DFT results

HSE06 + SOC predicts that Ca2BaTe3 (P-3m1, No. 164) has a undoped conductivity over relaxation time (a, 900 K) of 7.4e-05 ×10¹⁸ per Ω m s and a undoped conductivity over relaxation time (c, 900 K) of 7.3e-05 ×10¹⁸ per Ω m s.
DFT (r2SCAN) predicts that Ba3Pb2(BO3)3Br (C2221) has a mean Bader charge (Ba) of 1.63 e, a mean Bader charge (Pb) of 1.35 e, a mean Bader charge (B) of 2.39 e, a mean Bader charge (O) of -1.56 e and a mean Bader charge (Br) of -0.75 e.
DFT (r2SCAN) predicts that InCd6Sr2 (110) (Cmcm, No. 63) has a work function of 3.2 eV.
DFT (r2SCAN) predicts that Pu2BaF8 (P-1, No. 2) has a nearest neighbours (Pu–F) of 2.32 Å and a nearest neighbours (Ba–F) of 2.69 Å.
r2SCAN+U+rVV10 gives In2Mn3F8 (C2/m, No. 12) a formation energy of -2.5 eV per atom.
DFT (r2SCAN) gives GaCo2Nb2Sb (I-42d, No. 122) a bulk modulus of 177 GPa.
PET-MAD-S 1.6 (machine-learned potential) predicts that the neutral F interstitial (F_i) in Y2MgS4 (Cmc2_1, No. 36) (42-atom cell, from the pure elements) has a formation energy of -2.8 eV.
DFT (r2SCAN) predicts that IrCa4O6 (R-3c, No. 167) has a bulk modulus of 121 GPa.
DFT (r2SCAN) predicts that Zn3Ni12Cr (P4/mmm, No. 123) has a field gradient Vzz (Cr) of 0.34 ×10²¹ V/m², a field gradient's asymmetry (Cr) of 0.00, a quadrupole coupling size (Cr) of 1.22 MHz and a highest NQR line (Cr) of 0.609 MHz.
HSE06 + SOC gives holes in ordered Mg0.25Hg0.25Cd0.5S (I-42m, No. 121) a highest power factor over relaxation time (300 K) of 17 ×10¹⁰ W/(m K² s), a highest power factor over relaxation time (600 K) of 46 ×10¹⁰ W/(m K² s) and a highest power factor over relaxation time (900 K) of 74 ×10¹⁰ W/(m K² s).
r2SCAN+rVV10 gives AuAg2SbTe4 (P2/m, No. 10) an interband ε2 (0.5 eV) of 42, an interband ε2 (0.75 eV) of 41, an interband ε2 (1 eV) of 42, an interband ε2 (1.25 eV) of 35, an interband ε2 (1.5 eV) of 27 and an interband ε2 (2 eV) of 27.
DFT (r2SCAN) predicts that a free-standing 2D crystal of SnCdSeTe (-1% biaxial strain in its plane) (remark: doubtful) has an electron affinity of 4.4 eV.
DFT (r2SCAN) predicts that Ga4Ag8Y (I4/mmm, No. 139) has a mean Bader charge (Y) of 1.75 e, a mean Bader charge (Ag) of -0.27 e and a mean Bader charge (Ga) of 0.10 e.
r2SCAN+U gives TiYSi2O7 (C2, No. 5) a calculated least direct gap of 2.21 eV.
DFT (r2SCAN) gives InAuAgPd (I-4m2, No. 119) a nearest neighbours (Ag–Au) of 2.87 Å, a nearest neighbours (Pd–Ag) of 2.87 Å and a nearest neighbours (Pd–In) of 2.87 Å.
DFT (r2SCAN) gives CuGeON (Pmc2_1, No. 26) an electrons per atom (filled shells, Cu 3d) of 9.7, a band centre from the valence band top (filled shells, Cu 3d) of -2.23 eV, an electrons per atom (filled shells, Ge 4s) of 0.6, a band centre from the valence band top (filled shells, Ge 4s) of -9.69 eV, an electrons per atom (filled shells, Ge 4p) of 1.1 and a band centre from the valence band top (filled shells, Ge 4p) of -6.52 eV.
hybrid DFT (HSE06) gives NiRb4F6 (R-3c, No. 167) a calculated band gap of 6.0 eV.
hybrid DFT (HSE06) gives ordered AgIn0.5Al0.5Se2 (I-4, No. 82) a calculated band gap of 1.6 eV.
DFT (PBEsol) gives Mg2Ir2Ge (Immm) a density of 9.92 g/cm³, an energy above competing phases of 19 meV/atom and a states at Fermi level of 0.41 per eV per atom.
hybrid DFT (HSE06) predicts that BaMg2Si2O7 (C2/c) has a calculated smallest direct gap of 6.573 eV and a hole mass (harmonic mean over directions) of 5.162 m_e.
DFT (r2SCAN) gives Fe3Hf2Si (P6_3/mmc, No. 194) a field gradient Vzz (Si) of -1.69 ×10²¹ V/m² and a field gradient's asymmetry (Si) of 0.00.
WC predicts that LuPt5As (P4/mmm) has a density of states within about 0.2 eV of the Fermi level of 0.260 states/eV per atom.
PBEsol+DMFT at 600 K with a fixed double counting, paramagnetic predicts that FeW2Ti (Fm-3m, No. 225) (double counting: fixed, bands: pbesol, kelvin: 600) has a paramagnet's gap by DMFT of 0.0 eV, a mass enhancement by DMFT of 1.59, an electronic heat capacity coefficient γ by DMFT, per formula unit of 19.2 mJ/(mol K²), a paramagnet's largest lasting local moment along one axis by DMFT of 0.82 μB and a largest instantaneous local moment along one axis by DMFT of 1.96 μB.
hybrid DFT (HSE06) predicts that Ni7PdS16 (R-3) has a calculated band gap of 1.3 eV.